Crystal & Space group & Method & Atomic volume [Å³/atom] \\
\hline
Pt$_3$SrGe$_2$ & P6/mmm & r2SCAN & 18.7 \\